Calculations on chalcopyrite AgInS2 in I-42d with r2SCAN yield a rate of change of the top mode's frequency with pressure of 5.8 cm-1/GPa, a Grüneisen parameter of the highest-frequency mode of 1.05, a γ_min for phonon modes with ω ≥ 50 cm-1 of -0.4 and a bulk modulus of 59 GPa. Experimentally, AgInS2 (I-42d) has a bulk modulus of 54.1 GPa (chalcopyrite).
With r2SCAN, we obtain for Ca122 in I4/mmm (remark: In frozen waves, with the same functional and other k-points, the mode nearest to the one at 239 cm⁻¹ lies at 228, so that frequency is doubtful; In frozen waves, with the same functional and other k-points, the mode nearest to the one at 266 cm⁻¹ lies at 254, so that frequency is doubtful) a rate of change of the top mode's frequency with pressure of 5.6 cm-1/GPa, a Grüneisen parameter of the highest-frequency mode of 1.27, a γ_min for phonon modes with ω ≥ 50 cm-1 of 0.6 and a bulk modulus of 60 GPa.
Calculations on PbSe3 in P21/m with r²SCAN+rVV10 yield a rate of change of the top mode's frequency with pressure of -3.9 cm-1/GPa, a Grüneisen parameter of the highest-frequency mode of -0.20, a γ_min for phonon modes with ω ≥ 50 cm-1 of -0.3 and a bulk modulus of 18 GPa.
With r2SCAN, we obtain for monoclinic cobalt monogermanide a rate of change of the top mode's frequency with pressure of 3.2 cm-1/GPa, a Grüneisen parameter of the highest-frequency mode of 1.45, a γ_min for phonon modes with ω ≥ 50 cm-1 of 0.88 and a bulk modulus of 164 GPa.
With r²SCAN+U, we obtain for Ca₃Cr₂O₁₂Si₃ in Ia-3d a rate of change of the top mode's frequency with pressure of 4.8 cm-1/GPa, a Grüneisen parameter of the highest-frequency mode of 0.78, a γ_min for phonon modes with ω ≥ 50 cm-1 of 0.44 and a bulk modulus of 161 GPa. As measured, it has a bulk modulus of 155 GPa (uvarovite, powder, 298 K, Birch fit with B' fixed at 5, high-pressure X-ray diffraction).
Calculations on the magnesium ruthenium oxide MgRu₂O₆ in P4₂/mnm with r2SCAN yield a rate of change of the top mode's frequency with pressure of 5.3 cm-1/GPa, a Grüneisen parameter of the highest-frequency mode of 1.38, a γ_min for phonon modes with ω ≥ 50 cm-1 of -6.2 and a bulk modulus of 201 GPa.
With r2SCAN, we obtain for CuAl intermetallic in Pnma a rate of change of the top mode's frequency with pressure of 5.8 cm-1/GPa, a Grüneisen parameter of the highest-frequency mode of 1.90, a γ_min for phonon modes with ω ≥ 50 cm-1 of 0.4 and a bulk modulus of 115 GPa.
With r2SCAN, we obtain for low-temperature phase manganese bismuth in P6₃/mmc a rate of change of the top mode's frequency with pressure of 7.2 cm-1/GPa, a Grüneisen parameter of the highest-frequency mode of 1.68, a γ_min for phonon modes with ω ≥ 50 cm-1 of 1.6 and a bulk modulus of 48 GPa.
Calculations on 3R graphite (carbon) with r²SCAN+rVV10 yield a rate of change of the top mode's frequency with pressure of 6.7 cm-1/GPa, a Grüneisen parameter of the highest-frequency mode of 0.16, a γ_min for phonon modes with ω ≥ 50 cm-1 of -0.05 and a bulk modulus of 38 GPa. In the lab, C (cubic, Fd-3m) shows a bulk modulus of 442 GPa (298 K).
Calculations on the magnesium titanium nitride MgTiN₂ in Pnma with r2SCAN yield a rate of change of the top mode's frequency with pressure of 4.4 cm-1/GPa, a Grüneisen parameter of the highest-frequency mode of 1.00, a γ_min for phonon modes with ω ≥ 50 cm-1 of -1.3 and a bulk modulus of 174 GPa.
Calculations on Mg3HgTe4 in P-43m with r²SCAN+rVV10 yield a rate of change of the top mode's frequency with pressure of 8.6 cm-1/GPa, a Grüneisen parameter of the highest-frequency mode of 1.26, a γ_min for phonon modes with ω ≥ 50 cm-1 of -2.5 and a bulk modulus of 40 GPa.